According to PBEsol, Nb3CN2 (space group I4/mmm) has a C33 of 707.0 GPa, a C44 of 113.8 GPa, a polycrystalline Poisson's ratio ν (Hill average) of 0.271, a polycrystalline P-wave velocity of 8.182 km/s, a vt (polycrystal) of 4.583 km/s and a Debye temperature from elastic constants of 689.7 K.
At the PBE level, Be3Al2Si6O18 (space group P6/mcc) shows a C33 of 264 GPa, a C44 of 60.1 GPa and a C66 of 82.1 GPa. Experiment gives it a C33 of 277.6 GPa (beryl, single crystal, 298 K), a C44 of 65 GPa (beryl, single crystal, 298 K) and a C66 of 86.6 GPa (beryl, single crystal, bending and twisting rods).
At the PBEsol level, tetragonal V3Cr2 (space group I4/mmm) shows a C33 of 366.7 GPa, a C44 of 15.17 GPa and a polycrystalline Poisson's ratio ν (Hill average) of 0.421.
According to r²SCAN, rhombohedral Sr2AuO2I (space group R-3m) (with the lattice vectors of Ba2AuO2I) has a C33 of 50.59 GPa, a C44 of 10.03 GPa, a polycrystalline Poisson's ratio ν (Hill average) of 0.234, a polycrystalline P-wave velocity of 2.883 km/s, a vt (polycrystal) of 1.700 km/s and a Debye temperature from elastic constants of 182.9 K.
At the r²SCAN+D3(BJ) level, trigonal TaWZr2S8 (space group P3m1) shows a C33 of 47.09 GPa, a C44 of 7.64 GPa and a polycrystalline Poisson's ratio ν (Hill average) of 0.282.
According to revPBE+D3, hcp Cd (space group P63/mmc) has a C33 of 62.5 GPa, a C44 of 19.9 GPa and a C66 of 31.1 GPa. In experiments on it, the C33 is 50.85 GPa (hexagonal, single crystal, 300 K), the C44 is 20.25 GPa (hcp, single crystal, 300 K, adiabatic) and the C66 is 37.6 GPa (hcp, 293 K).
According to rVV10, alpha-aluminum oxide (space group R-3c) has a C33 of 450 GPa, a C44 of 127 GPa and a C66 of 149 GPa. As measured, it has a C33 of 498.1 GPa (single crystal, 300 K), a C44 of 147 GPa (sapphire, single crystal) and a C66 of 168 GPa (sapphire, single crystal).
According to PBEsol, hexagonal Zr3PtCu2Al3 (space group P-62m) has a C33 of 219.4 GPa, a C44 of 103.5 GPa, a polycrystalline Poisson's ratio ν (Hill average) of 0.271, a polycrystalline P-wave velocity of 5.726 km/s, a vt (polycrystal) of 3.211 km/s and a Debye temperature from elastic constants of 416.9 K.
According to PBEsol, Ti4ZrCu (space group P4/mmm) has a C33 of 144.2 GPa, a C44 of 63.27 GPa, a Drude plasma energy ħω_p averaged over directions of 3.520 eV, a Drude plasma frequency for light polarized in the basal plane of 3.651 eV, an ωp ∥ c of 3.243 eV and an orientation-averaged ρλ product of 13.08 10⁻¹⁶ Ω m².
At the LDA level, triclinic copper(II) tungstate shows a C33 of 211 GPa, a C44 of 76.2 GPa and a C66 of 82.1 GPa.
At the PBEsol level, tetragonal LuSF (space group P4/nmm) shows a C33 of 203.1 GPa, a C44 of 60.92 GPa, a polycrystalline Poisson's ratio ν (Hill average) of 0.271, a polycrystalline P-wave velocity of 4.992 km/s, a vt (polycrystal) of 2.797 km/s and a Debye temperature from elastic constants of 376.2 K.
At the PBEsol level, rhombohedral Pt3Si2 (space group R-3m) shows a C33 of 289.6 GPa, a C44 of 32.76 GPa, a polycrystalline Poisson's ratio ν (Hill average) of 0.406, a polycrystalline P-wave velocity of 4.290 km/s, a vt (polycrystal) of 1.710 km/s and a Debye temperature from elastic constants of 228.7 K.
According to PBEsol, rhombohedral KB2SbO6 (space group R-3) has a C33 of 56.74 GPa, a C44 of 20.12 GPa, a polycrystalline Poisson's ratio ν (Hill average) of 0.254, a polycrystalline P-wave velocity of 5.486 km/s, a vt (polycrystal) of 3.152 km/s and a Debye temperature from elastic constants of 447.5 K.
At the HSE06 level, Mg2La2Sb2As (space group I4/mmm) shows a C33 of 111.1 GPa, a C44 of 23.98 GPa, a polycrystalline Poisson's ratio ν (Hill average) of 0.240, a polycrystalline P-wave velocity of 4.339 km/s, a vt (polycrystal) of 2.539 km/s and a Debye temperature from elastic constants of 273.6 K.
At the optB86b-vdW level, zirconium nickel tin half-Heusler shows a C33 of 246 GPa, a C44 of 68.6 GPa and a C66 of 68.6 GPa.
According to PBEsol+D3(BJ), rhombohedral CsRbHCl (space group R3m) has a C33 of 23.48 GPa, a C44 of 13.53 GPa, a polycrystalline Poisson's ratio ν (Hill average) of 0.260, a polycrystalline P-wave velocity of 2.741 km/s, a vt (polycrystal) of 1.561 km/s and a Debye temperature from elastic constants of 163.6 K.